Computed values

Crystal & Symmetry & Case & Functional & Remark & Result \\
\hline
MgHg₂Se₂S & Cmc2₁ & - & r2SCAN+rVV10 & - & shear modulus 14.2 GPa; E-modulus 39.3 GPa; Poisson's ratio ν 0.38; theoretical density 6.38 g/cm³; bulk modulus (K) 54.6 GPa; universal anisotropy index A^U 0.33 \\
SrCa₂PbS₄ & Imma & - & r2SCAN shifted to the HSE06 gap+SOC & - & static index of refraction (electronic only) 2.42; optical permittivity ε_opt 5.87; n at 589 nm 2.60; Δn(λ → ∞) 0.012; optical anisotropy Δn (589 nm) 0.021; ν_d 9.9 \\
MnFe₄Ga & P-1 & - & r2SCAN & - & theoretical energy gap 0.0 eV \\
Ba₁₂Cl₅F₁₉ & P-62m & (10-10) surface, outermost layer F, subsurface BaF, from the bulk band edges & r2SCAN & - & surface IP 6.5 eV \\
Y₂Rh₃Ga₅ & Ibam & - & r2SCAN & - & free-carrier plasma energy without interband screening 2.52 eV; lowest principal unscreened plasma frequency 2.30 eV; lowest-energy plasmon 14.74 eV; plasmonic FOM (−Re ε/Im ε) at 633 nm 0.01; absorptance averaged over the solar spectrum in the opaque limit 47 %; luminous transmittance T_lum for a 10 nm thin film 30 % \\
SrMg₁₁Pd & C2/m & - & r2SCAN & - & ε_2 at 3 eV excluding the intraband (Drude) term 5.2; ε_2 at 5 eV excluding the intraband (Drude) term 1.5 \\
LaPd₄Al₃ & R-3m & - & HISS & - & single-crystal elastic constant C33 154.0 GPa; single-crystal elastic constant C44 40.00 GPa; Voigt-Reuss-Hill Poisson ratio ν_VRH 0.321; polycrystalline longitudinal sound velocity 4.788 km s⁻¹; shear sound speed (polycrystalline) 2.459 km s⁻¹; Θ_D (elastic) 314.6 K \\
Ag₃(O₂)F₂ & C2/m & - & r2SCAN & - & mean atoms-in-molecules (AIM) charge on Ag 0.77 e; mean atoms-in-molecules (AIM) charge on O -0.42 e; mean atoms-in-molecules (AIM) charge on F -0.74 e \\
Sr₂Rh & Fm-3m & - & RPA@r2SCAN & - & E_form -0.1 eV per atom \\
SrCa₅S₆ & C2/m & at 300 K & r2SCAN & - & frequency at which the normalised accumulated lattice thermal conductivity for 100 nm crystallites reaches 50% 110 cm-1; frequency at which the normalised accumulated lattice thermal conductivity for 100 nm crystallites reaches 90% 201 cm-1 \\
C13H9ClN2O2S & P-1 & - & r2SCAN+rVV10 & - & hole effective mass at 4° from the normal to the ac plane 2.1 mₑ; hole effective mass along a direction 3° from [101] 4.7 mₑ \\
ZrCuSiAs-type LaZnAsO & P4/nmm & As_O defect, in the growth that favours it most & r2SCAN with HSE06 band edges & further charges may be stable & formation energy at the VBM for charge state +1 3.72 eV; formation energy at the VBM for charge state -1 4.82 eV \\
SiP₂O₇ & P2₁/c & at 300 K & r2SCAN & - & lattice thermal conductivity κ_L 22 W m⁻¹ K⁻¹; isotopically pure κ_ph 22 W m⁻¹ K⁻¹; lattice contribution to the thermal conductivity with 100 nm grains 12 W m⁻¹ K⁻¹; lattice heat diffusivity 8.7 mm²/s; isochoric heat capacity per unit volume 2.53 MJ/(m³ K); specific-heat-weighted anharmonic phonon linewidth in percent of frequency 0.68 \\
Lu₃(SeO₃)₄F & P6₃ & - & r2SCAN & - & linear pressure coefficient of E_g 14.9 meV/GPa; theoretical band gap volume deformation potential -0.77 eV; theoretical change in the smallest direct energy gap per unit volumetric strain -0.77 eV; bulk modulus (K) 51.7 GPa \\
CsLiO & Cmce & - & HSE06 & - & theoretical energy gap 3.8 eV \\
Cs₂NaZrOF₅ & I4mm & - & HSE06 & - & theoretical energy gap 6.7 eV \\
Tl₂SrSe₂ & R-3m & - & r2SCAN+rVV10 & - & 6s-projected electron count per Tl site in the occupied bands 1.7; VBM-referenced center of mass of the occupied Tl 6s partial DOS -5.24 eV; 6p-projected electron count per Tl site in the occupied bands 1.2; 4p-projected electron count per Se site in the occupied bands 4.9; VBM-referenced center of mass of the occupied Se 4p partial DOS -2.28 eV \\
Ba3P3N7 & P2/c & (010) surface, ending in 2 Ba over N, from the bulk band edges & r2SCAN & - & conduction band minimum below the vacuum level -1.1 eV \\
SrFeBi2O6 & R3 & spins 120° spiral & HSE06 & - & maximum local spin moment 4.179 μB \\
Ta₂Se & P4/nmm & at 600 K & r2SCAN+rVV10 & metallic, and in good metals electrons carry most of the heat; by r2SCAN, their part is 5.2 W/(m K) at 300 K; the lattice part leaves out scattering by electrons, so may be too high & lattice thermal conductivity κ_L 5.6 W m⁻¹ K⁻¹; isotopically pure κ_ph 5.6 W m⁻¹ K⁻¹; lattice contribution to the thermal conductivity with 100 nm grains 4.4 W m⁻¹ K⁻¹; lattice heat diffusivity 2.6 mm²/s; isochoric heat capacity per unit volume 2.17 MJ/(m³ K); specific-heat-weighted anharmonic phonon linewidth in percent of frequency 1.4 \\
CaCoZnGa₂ & P4/mmm & - & r2SCAN & - & E_form -0.3 eV per atom \\
CoSb₂O₃I₂ & P-1 & - & r2SCAN+U+rVV10 shifted to the HSE06 gap & - & static index of refraction (electronic only) 2.33; optical permittivity ε_opt 5.43; n at 589 nm 2.49; Δn(λ → ∞) 0.262; optical anisotropy Δn (589 nm) 0.359; ν_d 10 \\
farringtonite-type Co₃(PO₄)₂ & - & (001) surface, outermost layer a half layer of Co, subsurface O, from the bulk band edges & r2SCAN+U & - & surface IP 6.9 eV \\
Hf₃Co₄Ge₂Si₂ & Immm & - & r2SCAN & - & 4p-projected electron count per Ge site in the occupied bands 3.1; occupied Ge 4p band center relative to the Fermi level -3.67 eV; 3p-projected electron count per Si site in the occupied bands 3.1; occupied Si 3p band center relative to the Fermi level -4.04 eV \\